{"compound": "Re2AgB3", "space_group": "P-3m1", "method": "r2SCAN+rVV10", "ΔHf [eV/atom]": -0.30}
{"compound": "trigonal La2O2Se(01-11) on top of hexagonal ZnO(10-10)", "method": "r2SCAN+rVV10", "work of separation [J m⁻²]": 1.05, "shortest interatomic distance across the interface [Å]": 1.95, "interfacial dipole energy [eV]": -0.586}
{"compound": "SrAg2GeSe2S2", "space_group": "#5", "method": "DFT-r2SCAN", "maximum polar LO phonon wavenumber [cm⁻¹]": 398}
{"compound": "VAg2", "space_group": "#12", "method": "MS-B86bl", "theoretical band-gap energy [eV]": 0.00}
{"compound": "orthorhombic GeS", "space_group": "Pnma", "system": "Ni on Ge's site", "method": "DFT-HSE06", "(−/0) acceptor level above the valence band [eV]": 1.02, "(−/0) acceptor level below the conduction band [eV]": 0.67}
{"compound": "Rb2KH3", "space_group": "#71", "method": "r2SCAN+rVV10", "nearest-neighbour K–H distance [Å]": 2.84, "nearest-neighbour Rb–H distance [Å]": 2.92}
{"compound": "LiBaB3S6", "space_group": "#9", "method": "DFT-r2SCAN", "Li-projected ⟨ωph⟩ [cm⁻¹]": 282, "Ba-projected ⟨ωph⟩ [cm⁻¹]": 77, "B-projected ⟨ωph⟩ [cm⁻¹]": 650, "S-projected ⟨ωph⟩ [cm⁻¹]": 255}
{"compound": "Sr3GaP3", "space_group": "Cmce", "method": "r2SCAN+rVV10", "maximum phonon frequency [cm⁻¹]": 338, "frequency of the highest longitudinal optical (LO) mode at the Γ point [cm⁻¹]": 338, "first moment of the normalized phonon density of states [cm⁻¹]": 169, "Debye temperature from the first moment of the phonon density of states [K]": 324, "widest gap in the phonon density of states [cm⁻¹]": 11, "zero-point energy (ZPE) [meV atom⁻¹]": 31.4}
{"compound": "TaNb2Sb", "space_group": "#131", "method": "DFT-r2SCAN", "unscreened plasma energy of the conduction electrons [eV]": 2.49, "lowest bare plasma energy over all polarisations [eV]": 2.43, "lowest plasmon energy [eV]": 20.31, "solar-weighted absorptance of an optically thick sample [%]": 41, "daylight transmittance of a 10 nm film [%]": 15, "spectral width of the indefinite-permittivity range [eV]": 0.00}
{"compound": "N-Nb2O5", "method": "DFT-HSE06", "a-axis length [Å]": 28.65, "lattice parameter b [Å]": 3.785, "c [Å]": 17.66, "ρ [g/cm³]": 4.506, "average nearest-neighbor distance [Å]": 1.847, "β (conventional cell) [degrees]": 125.1, "lab value": "Nb2O5 (phase not stated): density = 4.47 g/cm³ (given as specific gravity)"}
{"compound": "Gd2Te4O11", "space_group": "C2/c", "method": "DFT-r2SCAN", "highest spin moment in any atom-centred sphere [Bohr magnetons]": 6.87, "altermagnetic stabilisation energy, min E_other − min EAM [meV per magnetic atom]": -1.1}
{"compound": "AgZnGa2", "space_group": "#123", "method": "DFT-r2SCAN", "spectral width of the indefinite-permittivity range [eV]": 0.00, "mean imaginary part of the interband dielectric function from 800 to 2500 nm": 35}
{"compound": "Fr2NiF4", "space_group": "I4/mmm", "method": "r2SCAN+U", "CBM effective mass [m_0]": 7.90}
{"compound": "chalcopyrite Ga2AsP", "space_group": "I-42d", "system": "As on Ga's site", "method": "r2SCAN with HSE06 band edges", "unpaired-spin count for q = +2": 0.00, "unpaired-spin count for q = +1": 1, "unpaired-spin count for q = 0": 0.00, "unpaired-spin count for q = -1": 1, "unpaired-spin count for q = -2": 0.00}
{"compound": "AgGa4Al3", "space_group": "C2/m", "method": "DFT-r2SCAN", "optical absorption per unit volume of a small spherical particle in water between 400 and 700 nm [μm²/μm³]": 4.1, "optical absorption per unit volume of a small spherical particle in water between 700 and 1350 nm [μm²/μm³]": 1.1}
{"compound": "CaIn2HfO6", "space_group": "#146", "method": "DFT-r2SCAN", "elastic stiffness constant C11 [GPa]": 271, "elastic stiffness constant C12 [GPa]": 143, "elastic stiffness constant C13 [GPa]": 104, "elastic stiffness constant C33 [GPa]": 210, "elastic stiffness constant C44 [GPa]": 62.1, "elastic stiffness constant C14 [GPa]": 7.8}